Calculations on Sn$_2$Rh in I4/mcm, No. 140 with DFT (r2SCAN) yield a mass density of 9.54 g/cm³, a formation energy ΔE$_{cp}$ relative to the most competing phases of 53 meV atom⁻¹ and a N(E$_F$) of 0.40 per eV per atom. Experimentally, Sn2Rh (CoGe2 type) has a density of 9.39 g/cm³ (low-temperature form).

With r2SCAN+rVV10, we obtain for Li$_2$CN$_2$ in I4/mmm, No. 139 a mass density of 1.56 g/cm³, a formation energy ΔE$_{cp}$ relative to the most competing phases of -354 meV atom⁻¹ and a crystal binding energy relative to isolated atoms of 4.89 eV per atom. When it is measured, the density is 1.51 g/cm³ (tetragonal).

Calculations on antiperovskite Mg$_3$AsN with r2SCAN+rVV10 yield a mass density of 3.64 g/cm³, a formation energy ΔE$_{cp}$ relative to the most competing phases of -49 meV atom⁻¹ and a crystal binding energy relative to isolated atoms of 3.58 eV per atom.

With DFT (PBE), we obtain for NiU$_6$ in I4/mcm, No. 140 a mass density of 18.10 g/cm³, a formation energy ΔE$_{cp}$ relative to the most competing phases of 44 meV atom⁻¹, a crystal binding energy relative to isolated atoms of 6.08 eV per atom and a N(E$_F$) of 2.64 per eV per atom. Experimentally, it has a density of 17.6 g/cm³.